First-principles data

compound	symmetry	expt.	method	result
Al₂Ag₃Mg	P6₃/mmc, #194	-	DFT-r2SCAN	energy above hull 62 meV/atom; cohesive energy 2.97 eV/atom; states at Fermi level 0.27 per eV per atom; unenhanced Sommerfeld coefficient 3.90 mJ/(mol K²); density 6.48 g/cm³
Au₄Ba₂Ge₃Sb	P4̄m2, #115	-	DFT-r2SCAN	energy above hull 70 meV/atom; cohesive energy 3.74 eV/atom; states at Fermi level 0.46 per eV per atom; unenhanced Sommerfeld coefficient 10.7 mJ/(mol K²); density 9.78 g/cm³; formation energy with spin-orbit coupling -0.556 eV/atom
Rh₂Ni₆Co	C2/m, #12	-	DFT-r2SCAN	energy above hull 24 meV/atom; cohesive energy 4.82 eV/atom; states at Fermi level 1.06 per eV per atom; unenhanced Sommerfeld coefficient 22.59 mJ/(mol K²); density 9.97 g/cm³
SrInGa3	Cmcm	-	DFT-r2SCAN	energy above hull 52 meV/atom; cohesive energy 2.95 eV/atom; states at Fermi level 0.29 per eV per atom; unenhanced Sommerfeld coefficient 3.40 mJ/(mol K²); density 5.76 g/cm³
HfSc₂	C2/m, #12	-	DFT-r2SCAN	energy above hull 20 meV/atom; cohesive energy 4.79 eV/atom; states at Fermi level 0.75 per eV per atom; unenhanced Sommerfeld coefficient 5.34 mJ/(mol K²); density 6.25 g/cm³; formation energy with spin-orbit coupling 0.015 eV/atom
CsCl-type AlGd	-	density = 5.937 g/cm³ (cubic, X-ray density)	DFT-r2SCAN	energy above hull 71 meV/atom; cohesive energy 4.21 eV/atom; states at Fermi level 0.20 per eV per atom; unenhanced Sommerfeld coefficient 0.94 mJ/(mol K²); density 6.37 g/cm³
PtCo₂Ti	P4/mmm, #123	-	DFT-r2SCAN	energy above hull 10 meV/atom; cohesive energy 5.45 eV/atom; states at Fermi level 0.56 per eV per atom; unenhanced Sommerfeld coefficient 5.28 mJ/(mol K²); density 11.61 g/cm³; formation energy with spin-orbit coupling -0.490 eV/atom
Sn₄InMg₃	P4/mmm, #123	-	DFT-r2SCAN	energy above hull 127 meV/atom; cohesive energy 2.59 eV/atom; states at Fermi level 0.45 per eV per atom; unenhanced Sommerfeld coefficient 8.48 mJ/(mol K²); density 5.64 g/cm³; formation energy with spin-orbit coupling -0.018 eV/atom
Sr2Pd3Sn	R-3m	-	DFT-r2SCAN	energy above hull 16 meV/atom; cohesive energy 3.92 eV/atom; states at Fermi level 0.40 per eV per atom; unenhanced Sommerfeld coefficient 5.58 mJ/(mol K²); density 7.71 g/cm³; formation energy with spin-orbit coupling -0.721 eV/atom
RuZrSc₂	Immm, #71	-	DFT-r2SCAN	energy above hull 32 meV/atom; cohesive energy 5.36 eV/atom; states at Fermi level 0.67 per eV per atom; unenhanced Sommerfeld coefficient 6.28 mJ/(mol K²); density 5.85 g/cm³
Zn₃Ba₃Ge₂	Cmcm, #63	-	DFT-r2SCAN	energy above hull 73 meV/atom; cohesive energy 2.74 eV/atom; states at Fermi level 0.48 per eV per atom; unenhanced Sommerfeld coefficient 9.12 mJ/(mol K²); density 5.27 g/cm³
Zn₂RhCa₂	Immm, #71	-	DFT-r2SCAN	energy above hull 20 meV/atom; cohesive energy 2.92 eV/atom; states at Fermi level 0.44 per eV per atom; unenhanced Sommerfeld coefficient 5.15 mJ/(mol K²); density 4.87 g/cm³
UAsSe	P4/nmm, #129	density = 9.831 g/cm³ (PbFCl type, X-ray diffraction)	DFT-r2SCAN	energy above hull 0.0 meV/atom; cohesive energy 4.96 eV/atom; states at Fermi level 0.54 per eV per atom; unenhanced Sommerfeld coefficient 3.84 mJ/(mol K²); density 9.37 g/cm³; formation energy with spin-orbit coupling -1.322 eV/atom
AlPtY	P2₁/m, #11	-	DFT-r2SCAN	energy above hull 26 meV/atom; cohesive energy 5.68 eV/atom; states at Fermi level 0.54 per eV per atom; unenhanced Sommerfeld coefficient 3.84 mJ/(mol K²); density 8.75 g/cm³; formation energy with spin-orbit coupling -1.210 eV/atom
La₄GeBiS₂	P2/m, #10	-	r2SCAN+rVV10	energy above hull 72 meV/atom; cohesive energy 5.48 eV/atom; states at Fermi level 0.31 per eV per atom; unenhanced Sommerfeld coefficient 5.84 mJ/(mol K²); density 6.35 g/cm³; formation energy with spin-orbit coupling -1.768 eV/atom
Hf2RuPt	Cmcm	-	DFT-r2SCAN	energy above hull 52 meV/atom; cohesive energy 7.17 eV/atom; states at Fermi level 0.28 per eV per atom; unenhanced Sommerfeld coefficient 2.64 mJ/(mol K²); density 15.16 g/cm³; formation energy with spin-orbit coupling -0.995 eV/atom
CaZnF5	C2/c	-	DFT-r2SCAN	energy above hull 67 meV/atom; cohesive energy 4.01 eV/atom; states at Fermi level 0.23 per eV per atom; unenhanced Sommerfeld coefficient 3.85 mJ/(mol K²); density 3.34 g/cm³
Zr2Zn3Al3	Pmmm	-	DFT-r2SCAN	energy above hull 0.0 meV/atom; cohesive energy 3.81 eV/atom; states at Fermi level 0.28 per eV per atom; unenhanced Sommerfeld coefficient 5.20 mJ/(mol K²); density 5.74 g/cm³
Sc3Sn5	Fddd	-	DFT-r2SCAN	energy above hull 144 meV/atom; cohesive energy 3.93 eV/atom; states at Fermi level 0.45 per eV per atom; unenhanced Sommerfeld coefficient 8.48 mJ/(mol K²); density 6.14 g/cm³; formation energy with spin-orbit coupling -0.386 eV/atom
AlTi₁₀Sb₅	I422, #97	-	DFT-r2SCAN	energy above hull 0.0 meV/atom; cohesive energy 4.52 eV/atom; states at Fermi level 0.90 per eV per atom; unenhanced Sommerfeld coefficient 33.9 mJ/(mol K²); density 6.37 g/cm³; formation energy with spin-orbit coupling -0.575 eV/atom
TcCuI₆	C2/m, #12	-	r2SCAN+rVV10	energy above hull 51 meV/atom; cohesive energy 2.58 eV/atom; states at Fermi level 0.35 per eV per atom; unenhanced Sommerfeld coefficient 6.72 mJ/(mol K²); density 5.67 g/cm³; formation energy with spin-orbit coupling -0.142 eV/atom
V10Mo	C2/m	-	DFT-r2SCAN	energy above hull 11 meV/atom; cohesive energy 4.79 eV/atom; states at Fermi level 1.27 per eV per atom; unenhanced Sommerfeld coefficient 32.9 mJ/(mol K²); density 6.73 g/cm³
GaCu₂La	R3̄m, #166	-	DFT-r2SCAN	energy above hull 46 meV/atom; cohesive energy 3.99 eV/atom; states at Fermi level 0.67 per eV per atom; unenhanced Sommerfeld coefficient 6.28 mJ/(mol K²); density 7.15 g/cm³
Co₆MoTa	Pmm2, #25	-	DFT-r2SCAN	energy above hull 86 meV/atom; cohesive energy 5.22 eV/atom; states at Fermi level 0.54 per eV per atom; unenhanced Sommerfeld coefficient 10.16 mJ/(mol K²); density 10.82 g/cm³; formation energy with spin-orbit coupling 0.024 eV/atom